Pm-3m YMg(110) on C2/m As2Te3(201); r2SCAN+rVV10 (remark: this method failed a lab check: work of separation); ideal work of separation (W_sep) 2.12 J/m2
Fe₂Co₃Pt₄ (space group C2/m); r²SCAN; N(EF) 0.56 per eV per atom
Na(CH₄ON₂)Cl·H₂O (space group C2); r2SCAN+rVV10; energy spacing of the two uppermost valence bands 0.00 eV
tetragonal SrSnO₃, strontium 3d core state, reference: strontium, in space group 225; r²SCAN; core-level-to-VBM binding energy difference 131.30 eV; core-level shift -2.90 eV; core-level binding energy shift due to initial-state effects -4.66 eV; relaxation contribution to the binding energy shift 1.75 eV
GdCuO₂ (space group R3̄m); r2SCAN+U with the gap of HSE06, with independent particles; Im(ñ) of the film at 365 nm 0.00; n (film, λ = 365 nm) 2.37
BaMoSe₃ (space group P6₃/mmc), at 1 GPa; MS1; magnetic moment 0.29 μB per atom
KZn3(CO3)4 (space group R32); r²SCAN; nearest-neighbour bond length d(C–O) 1.27 Å; nearest-neighbour bond length d(Zn–O) 2.01 Å; nearest-neighbour bond length d(K–O) 2.57 Å
KBi(CO₃)₂ (space group P2₁); rev-vdW-DF2; volumetric mass density 4.57 g/cm³
MgPo(BO3)2 (space group R-3); r²SCAN; absolute value of the nuclear quadrupole coupling constant of oxygen 4.35 MHz; position of the highest-frequency peak in the oxygen NQR spectrum 1.21 MHz
RuGe (space group Pnma); r²SCAN; mean ε2 over 800–2500 nm (interband only, no Drude term) 19
Ta₅W₄Al (space group P4/mmm); r²SCAN; elastic constant C33 370.0 GPa; elastic constant C44 74.96 GPa; Poisson's ratio (Voigt–Reuss–Hill average) 0.341; longitudinal wave speed cL in a polycrystal 4.566 km s⁻¹; polycrystalline transverse sound velocity 2.242 km s⁻¹; Debye temperature ΘD from the average sound velocity 292.8 K
Y₄Ga₁₂Al (space group Im3̄m); r²SCAN; interband part of Im ε(ω) at a photon energy of 3 eV 15; interband part of Im ε(ω) at a photon energy of 5 eV 6.7
Sc2BrCl3 (space group C2/m); HSE06; highest Sc on-site moment magnitude within atom-centered spheres 0.54 Bohr magnetons
Ni₅SnAs (space group P4/mmm); r²SCAN; unscreened plasma energy of the conduction electrons 3.78 eV; smallest eigenvalue of the unscreened plasma frequency tensor 3.71 eV; energy of the lowest-lying plasmon 16.94 eV; localised surface plasmon Q factor (−ε1/ε2) for 633 nm light 0.37; solar absorptance of an opaque sample 39 %; T_vis of a 10 nm film 29 %
Ag₂CdSnS₄ (space group Pm); OFR2; calculated bandgap energy 0.00 eV
Mo₀.₂₅Cr₀.₇₅ (space group Im3̄m), configurationally random alloy; r²SCAN; ⟨dNN(Cr–Cr)⟩ 2.60 Å; mean nearest-neighbour Cr–Mo distance 2.61 Å; ⟨dNN(Mo–Mo)⟩ 2.63 Å
ScTi₄Si₂N₈ (space group R3̄m); r²SCAN; magnetic moment 0.00 μB per atom
AcPuN₂Br (space group P2₁/m); r²SCAN; formation energy relative to the convex hull 9 meV per atom; cohesive energy (E_coh) 5.27 eV/atom; volumetric mass density 7.88 g/cm³; formation enthalpy with spin-orbit coupling -1.755 eV/atom
orthorhombic CaGeO₃ perovskite, (021) surface plane; r²SCAN; surface energy per unit area 1.28 J/m2
Zn(C₃H₂O₂N₃)(HCO₂) (space group Pca2₁); TASK; calculated bandgap energy 2.97 eV
IrCuZnSn (space group I4̄m2); r²SCAN; ΔHf -0.08 eV/atom
Cr3Si-type Nb₃Si; r²SCAN; bulk modulus B 185 GPa
BaAuF₆ (space group P1̄); r²SCAN; effective mass of electrons 26.00 m₀
NaInSi₂P₄ (space group I4̄); HSE06; calculated bandgap energy 1.70 eV